First-principles data

Cu3Ga3Si5P8S4 (space group I-4) by a search for surface states (r2SCAN) (remark: may differ on a face or cut of like energy; a learned potential puts a cut that couldn't be used 0.13 J/m² lower) → calculated surface Eg with a semi-local functional 0.00 eV